Simulation summary

Mg2AsI (R-3m) | r2SCAN+rVV10 | formation energy from the elements: -0.88 eV/atom
Rb2PoBr6 (P42/m) | HSE06 | computed E_gap: 3.87 eV
TlIn2P3 (P3m1), (11-20) surface, 8.4 Å film | r2SCAN | surface electron affinity (EA): 4.09 eV
Na3BaBiO5 (C2/m) | r2SCAN+rVV10 | computed smallest valence-to-conduction band separation at the same k-point: 1.93 eV
CdIn2Cl6 (P312) | r2SCAN+rVV10 | cell volume per atom: 29.1 A^3/atom
Si3GeSn2 (Imm2), +1.5% biaxial strain in the (001) plane | GLLB-SC | computed lowest direct bandgap: 0.413 eV
LiAu2In (Fm-3m) | r2SCAN | theoretical density: 12.20 g cm⁻³ | E_hull (compound itself excluded from the hull): 8 meV atom⁻¹ | cohesion energy: 3.14 eV/atom | density of states at the Fermi level: 0.25 per eV per atom
cobalt diphosphide (CoP2) (Pnnm) | r2SCAN | magnetic moment per atom: 0.00 μB/atom
zinc-blende AlP (F-43m), at 4 GPa | PBEsol on HSE06 bands+SOC | μ_n (directional avg., T = 300 K): 589.8 cm²/Vs | hole mobility μ_h at 300 K (averaged over directions): 99.87 cm²/Vs; vs experimental value: AlP (zincblende, F-43m) at ambient pressure: electron mobility 80 cm²/(V s) (300 K, high-purity)
W2O5Cl2 (C2/m) | r2SCAN+D4 | cell volume per atom: 17.8 A^3/atom
SrAlGeH(01-11) slab (P3m1) | r2SCAN+rVV10 (remark: may be polar) | surface formation energy: 1.04 J/m2
rock-salt calcium sulfide (Fm-3m) | PBEsol | unit-cell parameter a: 5.632 Å | theoretical density: 2.683 g cm⁻³ | mean nearest-neighbour (NN) spacing: 2.816 Å | shortest S–neighbor distance in the first coordination shell: 2.816 Å | longest S bond length in the first coordination shell: 2.816 Å; vs experimental value: a = 5.689 Å (rock salt, 298 K, X-ray diffraction), density 2.61 g/cm³ (cubic, theoretical density)